DFT results

Calculations on CaSiN2 (Cmce, orthorhombic) with r2SCAN meta-GGA yield a cell volume V (Z = 8) of 401.6 Å³ and a volume per atom of 12.55 Å³. Calculations on Ba2YCu3O7 (Pmmm, orthorhombic) with DFT (PBE) yield a cell volume V (13 atoms) of 176.9 Å³ and a volume per atom of 13.61 Å³. With r2SCAN meta-GGA, we obtain for Sc5As3Te2 (R-3m, rhombohedral) a cell volume V (hexagonal axes, 30 atoms) of 670.5 Å³. Calculations on BaAlGeF (P4/nmm, tetragonal) with HSE06 hybrid DFT yield a cell volume V (Z = 2) of 177.3 Å³. With r2SCAN meta-GGA, we obtain for MnCo5 (P-62m, hexagonal) a cell volume V (6 atoms) of 67.50 Å³. With r2SCAN meta-GGA, we obtain for SnSi5C3Ge3 (P3m1, trigonal) a cell volume V of 188.1 Å³ and a number of formula units Z of 1. Calculations on Cd3AsI3 (Cm, monoclinic) with r2SCAN+rVV10 yield a cell volume V of 515.9 Å³, a number of atoms in the cell of 14 and a volume per atom of 36.85 Å³. With r2SCAN meta-GGA, we obtain for Ag3Au4 (I4/mmm) a cell volume V (14 atoms) of 246.5 Å³.